DFT results

| formula | symmetry | theory | conventional cell volume (Z = 2) [Å³] | volume per atom [Å³] |
|---|---|---|---|---|
| Mg-Au-Al compound MgAu3Al5 | Imm2 | PBEsol | 333.4 | 18.52 |